First-principles data

Compound, Space group, Functional, Result
Re3Se4Br, P21/c, r2SCAN, average volume of rhenium atoms by Bader partitioning 14.4 Å³; average volume of selenium atoms by Bader partitioning 29.8 Å³; average volume of bromine atoms by Bader partitioning 34.9 Å³
MgCuSi, Imm2, r2SCAN, average volume of magnesium atoms by Bader partitioning 5.8 Å³; average volume of copper atoms by Bader partitioning 18.0 Å³; average volume of silicon atoms by Bader partitioning 21.5 Å³
Y3Ni2Ge4, C2/m, r2SCAN, average volume of yttrium atoms by Bader partitioning 15.7 Å³; average volume of nickel atoms by Bader partitioning 17.7 Å³; average volume of germanium atoms by Bader partitioning 22.9 Å³
TaMn2Al5, I4/mmm, r2SCAN, average volume of tantalum atoms by Bader partitioning 23.8 Å³; average volume of manganese atoms by Bader partitioning 16.0 Å³; average volume of aluminum atoms by Bader partitioning 12.0 Å³
D023 titanium trialuminide, -, r2SCAN, average volume of titanium atoms by Bader partitioning 12.2 Å³; average volume of aluminum atoms by Bader partitioning 16.7 Å³
RbSiH5, Ima2, r2SCAN, average volume of rubidium atoms by Bader partitioning 27.5 Å³; average volume of silicon atoms by Bader partitioning 5.2 Å³; average volume of hydrogen atoms by Bader partitioning 11.6 Å³
TaOsTe4, Pmn21, r²SCAN+rVV10, average volume of osmium atoms by Bader partitioning 18.6 Å³; average volume of tantalum atoms by Bader partitioning 14.6 Å³; average volume of tellurium atoms by Bader partitioning 30.9 Å³
SrMnRhGe2, I-4m2, r2SCAN, average volume of strontium atoms by Bader partitioning 17.9 Å³; average volume of manganese atoms by Bader partitioning 13.7 Å³; average volume of rhodium atoms by Bader partitioning 21.3 Å³; average volume of germanium atoms by Bader partitioning 21.6 Å³
Mg2HfPt9, P4/mmm, r2SCAN, average volume of magnesium atoms by Bader partitioning 5.0 Å³; average volume of hafnium atoms by Bader partitioning 11.1 Å³; average volume of platinum atoms by Bader partitioning 18.3 Å³
La6WO12, R-3, r2SCAN, average volume of lanthanum atoms by Bader partitioning 18.9 Å³; average volume of tungsten atoms by Bader partitioning 9.0 Å³; average volume of oxygen atoms by Bader partitioning 15.2 Å³
Mg2Pt3Ge, P63/mmc, r2SCAN, average volume of magnesium atoms by Bader partitioning 6.1 Å³; average volume of platinum atoms by Bader partitioning 24.2 Å³; average volume of germanium atoms by Bader partitioning 14.3 Å³
TlNiPuS3, Cmcm, r2SCAN, average volume of thallium atoms by Bader partitioning 30.0 Å³; average volume of nickel atoms by Bader partitioning 12.6 Å³; average volume of plutonium atoms by Bader partitioning 18.8 Å³; average volume of sulfur atoms by Bader partitioning 26.9 Å³
CaMgNp2O8, Cmmm, r²SCAN+U, average volume of calcium atoms by Bader partitioning 11.4 Å³; average volume of magnesium atoms by Bader partitioning 5.0 Å³; average volume of neptunium atoms by Bader partitioning 14.4 Å³; average volume of oxygen atoms by Bader partitioning 14.5 Å³
rhombohedral bismuth iodide, -, r²SCAN+rVV10, average volume of bismuth atoms by Bader partitioning 24.4 Å³; average volume of iodine atoms by Bader partitioning 48.8 Å³
Pd6AgAu3, P21/m, r2SCAN, average volume of palladium atoms by Bader partitioning 15.3 Å³; average volume of silver atoms by Bader partitioning 15.2 Å³; average volume of gold atoms by Bader partitioning 17.4 Å³
FeNi2Zn, I4/mmm, r2SCAN, average volume of iron atoms by Bader partitioning 10.8 Å³; average volume of nickel atoms by Bader partitioning 12.0 Å³; average volume of zinc atoms by Bader partitioning 11.1 Å³
CaZnHf2N4, Cmcm, r2SCAN, average volume of calcium atoms by Bader partitioning 12.2 Å³; average volume of zinc atoms by Bader partitioning 9.4 Å³; average volume of hafnium atoms by Bader partitioning 10.7 Å³; average volume of nitrogen atoms by Bader partitioning 14.3 Å³
Co2Pd9Pt, P4/mmm, r2SCAN, average volume of cobalt atoms by Bader partitioning 11.0 Å³; average volume of palladium atoms by Bader partitioning 15.0 Å³; average volume of platinum atoms by Bader partitioning 17.0 Å³
Hf4FeBi2, I4/mcm, r2SCAN, average volume of hafnium atoms by Bader partitioning 17.2 Å³; average volume of iron atoms by Bader partitioning 18.0 Å³; average volume of bismuth atoms by Bader partitioning 35.7 Å³
Cs2Mg2BiSb, P4mm, r²SCAN+rVV10, average volume of cesium atoms by Bader partitioning 41.4 Å³; average volume of magnesium atoms by Bader partitioning 8.4 Å³; average volume of bismuth atoms by Bader partitioning 60.5 Å³; average volume of antimony atoms by Bader partitioning 59.3 Å³
Ca2MgIn5, I4/mmm, r2SCAN, average volume of calcium atoms by Bader partitioning 14.6 Å³; average volume of magnesium atoms by Bader partitioning 11.2 Å³; average volume of indium atoms by Bader partitioning 32.4 Å³
Pb(SeH)I, P63mc, r²SCAN+rVV10, average volume of lead atoms by Bader partitioning 27.3 Å³; average volume of hydrogen atoms by Bader partitioning 7.5 Å³; average volume of selenium atoms by Bader partitioning 36.0 Å³; average volume of iodine atoms by Bader partitioning 50.6 Å³
Sc2Mo4Zn3C3, C2/c, r2SCAN, average volume of scandium atoms by Bader partitioning 10.9 Å³; average volume of molybdenum atoms by Bader partitioning 14.9 Å³; average volume of zinc atoms by Bader partitioning 17.9 Å³; average volume of carbon atoms by Bader partitioning 10.6 Å³
Li6Po2Se, I4/mmm, r2SCAN, average volume of lithium atoms by Bader partitioning 4.1 Å³; average volume of polonium atoms by Bader partitioning 63.4 Å³; average volume of selenium atoms by Bader partitioning 51.9 Å³